Simulation summary

[r²SCAN] CaPd4Al6 [P-6m2]: unscreened Drude plasma frequency ħω_p = 5.24 eV, minimum Drude plasma frequency over polarization directions = 4.06 eV, lowest volume plasmon energy E_p = 2.94 eV, width Δ(ħω) of the transparency band above the plasmon = 0.00 eV, −ε_1/ε_2 at 633 nm = 1.1, fraction of incident sunlight absorbed by an opaque specimen = 29 %
[r²SCAN] ScNiIn2 [I4/mmm]: unscreened Drude plasma frequency ħω_p = 4.60 eV, minimum Drude plasma frequency over polarization directions = 4.52 eV, lowest volume plasmon energy E_p = 12.73 eV, −ε_1/ε_2 at 633 nm = 0.26, fraction of incident sunlight absorbed by an opaque specimen = 37 %, daylight transmittance of a 10 nm film = 22 %
[r²SCAN] tetragonal Zr4ZnAs [P4/mcc, #124]: unscreened Drude plasma frequency ħω_p = 3.13 eV, minimum Drude plasma frequency over polarization directions = 2.92 eV, lowest volume plasmon energy E_p = 17.13 eV, fraction of incident sunlight absorbed by an opaque specimen = 42 %, daylight transmittance of a 10 nm film = 23 %, width of the photon-energy range with hyperbolic dispersion = 0.00 eV
[r²SCAN] orthorhombic Y3Ni2Ga9 [Immm, #71]: unscreened Drude plasma frequency ħω_p = 4.00 eV, minimum Drude plasma frequency over polarization directions = 2.69 eV, lowest volume plasmon energy E_p = 14.47 eV, fraction of incident sunlight absorbed by an opaque specimen = 42 %, daylight transmittance of a 10 nm film = 18 %, width of the photon-energy range with hyperbolic dispersion = 0.00 eV
[r²SCAN] tetragonal ScMn2Al4 [I4/mmm, #139]: unscreened Drude plasma frequency ħω_p = 3.03 eV, lowest volume plasmon energy E_p = 16.23 eV, fraction of incident sunlight absorbed by an opaque specimen = 46 %, daylight transmittance of a 10 nm film = 27 %, interband ε_2 averaged over 800–2500 nm = 34
[r²SCAN] monoclinic LaAgIn3 [C2/m, #12]: unscreened Drude plasma frequency ħω_p = 3.75 eV, minimum Drude plasma frequency over polarization directions = 3.10 eV, lowest volume plasmon energy E_p = 11.18 eV, −ε_1/ε_2 at 633 nm = 0.35, fraction of incident sunlight absorbed by an opaque specimen = 33 %, daylight transmittance of a 10 nm film = 17 %
[r²SCAN] hexagonal Mg3Cu2AgIn3 [P-62m, #189]: unscreened Drude plasma frequency ħω_p = 6.52 eV, minimum Drude plasma frequency over polarization directions = 6.03 eV, lowest volume plasmon energy E_p = 10.89 eV, −ε_1/ε_2 at 633 nm = 0.69, fraction of incident sunlight absorbed by an opaque specimen = 20 %, daylight transmittance of a 10 nm film = 14 %
[r²SCAN] tetragonal V2MoFe [P4/mmm, #123]: unscreened Drude plasma frequency ħω_p = 5.18 eV, minimum Drude plasma frequency over polarization directions = 5.06 eV, lowest volume plasmon energy E_p = 12.64 eV, fraction of incident sunlight absorbed by an opaque specimen = 38 %, daylight transmittance of a 10 nm film = 12 %, width of the photon-energy range with hyperbolic dispersion = 0.00 eV
[r²SCAN] cubic IrCuZnGa [F-43m, #216]: unscreened Drude plasma frequency ħω_p = 7.57 eV, lowest volume plasmon energy E_p = 14.64 eV, −ε_1/ε_2 at 633 nm = 0.85, fraction of incident sunlight absorbed by an opaque specimen = 30 %, daylight transmittance of a 10 nm film = 42 %, interband ε_2 averaged over 800–2500 nm = 25
[r²SCAN] tetragonal Mg4Rh5Ge [P4/mmm, #123]: unscreened Drude plasma frequency ħω_p = 5.23 eV, minimum Drude plasma frequency over polarization directions = 3.74 eV, lowest volume plasmon energy E_p = 17.72 eV, −ε_1/ε_2 at 633 nm = 0.31, fraction of incident sunlight absorbed by an opaque specimen = 38 %, daylight transmittance of a 10 nm film = 31 %
[r2SCAN+rVV10] BiIn2SnTe4 [P2/m]: unscreened Drude plasma frequency ħω_p = 3.83 eV, lowest volume plasmon energy E_p = 14.16 eV, −ε_1/ε_2 at 633 nm = 0.29, fraction of incident sunlight absorbed by an opaque specimen = 36 %, daylight transmittance of a 10 nm film = 15 %, width of the photon-energy range with hyperbolic dispersion = 0.00 eV
[r²SCAN] Ca3Mg7Al2 [R-3m]: unscreened Drude plasma frequency ħω_p = 3.74 eV, minimum Drude plasma frequency over polarization directions = 3.39 eV, lowest volume plasmon energy E_p = 10.84 eV, −ε_1/ε_2 at 633 nm = 0.93, fraction of incident sunlight absorbed by an opaque specimen = 24 %, daylight transmittance of a 10 nm film = 29 %
[r²SCAN] tetragonal Ag3SiS4 [I-42m, #121]: unscreened Drude plasma frequency ħω_p = 2.04 eV, minimum Drude plasma frequency over polarization directions = 1.58 eV, lowest volume plasmon energy E_p = 1.45 eV, width Δ(ħω) of the transparency band above the plasmon = 0.06 eV, fraction of incident sunlight absorbed by an opaque specimen = 75 %, daylight transmittance of a 10 nm film = 92 %
[r²SCAN] SrPt4Sn [F-43m]: unscreened Drude plasma frequency ħω_p = 3.58 eV, lowest volume plasmon energy E_p = 12.37 eV, fraction of incident sunlight absorbed by an opaque specimen = 40 %, daylight transmittance of a 10 nm film = 15 %, interband ε_2 averaged over 800–2500 nm = 39
[r²SCAN] LaTiPO [P4/nmm]: unscreened Drude plasma frequency ħω_p = 2.88 eV, minimum Drude plasma frequency over polarization directions = 0.46 eV, lowest volume plasmon energy E_p = 5.13 eV, interband absorption onset energy = 0.37 eV, fraction of incident sunlight absorbed by an opaque specimen = 69 %, daylight transmittance of a 10 nm film = 72 %
[r²SCAN] orthorhombic Sr3In2Ga3 [Cmcm, #63]: unscreened Drude plasma frequency ħω_p = 2.53 eV, minimum Drude plasma frequency over polarization directions = 1.84 eV, lowest volume plasmon energy E_p = 11.71 eV, fraction of incident sunlight absorbed by an opaque specimen = 44 %, daylight transmittance of a 10 nm film = 17 %, width of the photon-energy range with hyperbolic dispersion = 0.00 eV
[r²SCAN] cubic TiNiIrZn [F-43m, #216]: unscreened Drude plasma frequency ħω_p = 4.61 eV, lowest volume plasmon energy E_p = 15.14 eV, fraction of incident sunlight absorbed by an opaque specimen = 45 %, daylight transmittance of a 10 nm film = 23 %, interband ε_2 averaged over 800–2500 nm = 30
[r²SCAN] Mn2Co2Ni2InAl [P-4m2]: unscreened Drude plasma frequency ħω_p = 5.27 eV, lowest volume plasmon energy E_p = 15.10 eV, fraction of incident sunlight absorbed by an opaque specimen = 46 %, daylight transmittance of a 10 nm film = 26 %, width of the photon-energy range with hyperbolic dispersion = 0.00 eV, interband ε_2 averaged over 800–2500 nm = 9.2
[r²SCAN] TiFe6Ga [P4/mmm]: unscreened Drude plasma frequency ħω_p = 3.57 eV, minimum Drude plasma frequency over polarization directions = 3.10 eV, lowest volume plasmon energy E_p = 17.46 eV, −ε_1/ε_2 at 633 nm = 0.14, fraction of incident sunlight absorbed by an opaque specimen = 39 %, daylight transmittance of a 10 nm film = 20 %
[r²SCAN] tetragonal ScMgNb [P4/nmm, #129]: unscreened Drude plasma frequency ħω_p = 3.36 eV, minimum Drude plasma frequency over polarization directions = 2.16 eV, lowest volume plasmon energy E_p = 12.65 eV, −ε_1/ε_2 at 633 nm = 0.37, fraction of incident sunlight absorbed by an opaque specimen = 37 %, daylight transmittance of a 10 nm film = 24 %
[r²SCAN] rhombohedral Mg3Cu8In [R3m, #160]: unscreened Drude plasma frequency ħω_p = 6.24 eV, minimum Drude plasma frequency over polarization directions = 6.00 eV, lowest volume plasmon energy E_p = 11.76 eV, −ε_1/ε_2 at 633 nm = 0.84, fraction of incident sunlight absorbed by an opaque specimen = 22 %, daylight transmittance of a 10 nm film = 32 %
[r²SCAN] tetragonal SrAg2Ga2 [I4/mmm, #139]: unscreened Drude plasma frequency ħω_p = 5.46 eV, minimum Drude plasma frequency over polarization directions = 4.95 eV, −ε_1/ε_2 at 633 nm = 0.74, fraction of incident sunlight absorbed by an opaque specimen = 33 %, daylight transmittance of a 10 nm film = 31 %, interband ε_2 averaged over 800–2500 nm = 24
[r²SCAN] tetragonal PtSn4 [P4/nbm, #125]: unscreened Drude plasma frequency ħω_p = 5.05 eV, minimum Drude plasma frequency over polarization directions = 4.92 eV, lowest volume plasmon energy E_p = 14.27 eV, −ε_1/ε_2 at 633 nm = 0.46, fraction of incident sunlight absorbed by an opaque specimen = 29 %, daylight transmittance of a 10 nm film = 13 %
[r²SCAN] monoclinic CoNiIr2 [C2/m, #12]: unscreened Drude plasma frequency ħω_p = 6.88 eV, minimum Drude plasma frequency over polarization directions = 5.66 eV, −ε_1/ε_2 at 633 nm = 0.60, fraction of incident sunlight absorbed by an opaque specimen = 26 %, daylight transmittance of a 10 nm film = 15 %, width of the photon-energy range with hyperbolic dispersion = 0.00 eV